Computed values

crystal, space group, theory, result
HfNbNi6, P-6m2, DFT-PBEsol, cell volume (Z = 1) 97.01 Å³
AsISr2, R-3m, r2SCAN+rVV10, unit cell volume (hexagonal axes) 424.9 Å³; number of formula units Z 3
Co6NiRuSi16, Fm-3m, MACE-MPA-0 (machine-learned potential), cell volume V 1272 Å³; number of atoms in the cell 96
Fe2I3Te, Cm, r2SCAN+U+rVV10, volume of the conventional unit cell (12 atoms) 401.2 Å³; volume per atom 33.43 Å³
Co3O8Zn2, P63mc, SevenNet-0+D3(BJ) (machine-learned potential), unit cell volume (Z = 2) 256.9 Å³
Hf5In2Nb, I4/mmm, DFT (r2SCAN), unit cell volume (Z = 2) 345.9 Å³
VAl12, Im-3, PET-OMat-S (machine-learned potential), unit cell volume (Z = 2) 434.9 Å³
Ga12Mn4Sr, Im-3m, DFT-PBE, volume of the unit cell 796.6 Å³; number of formula units Z 2; volume per atom 23.43 Å³